DFT results

* Hf<sub>2</sub>CuAgGe<sub>4</sub> (P-4m2, No. 115): PBEsol volume of the conventional unit cell (Z = 1) 132.8 Å³
* BiPS<sub>4</sub> (Ibca, No. 73): SCAN volume of the conventional unit cell 2362 Å³, number of atoms in the cell 96
* Bi<sub>2</sub>MnRuO<sub>8</sub> (Cmmm, No. 65): r2SCAN+U unit cell volume (Z = 2) 299.5 Å³
* YAu<sub>3</sub>P<sub>2</sub> (C2/c, No. 15): r2SCAN+rVV10 cell volume (Z = 4) 494.2 Å³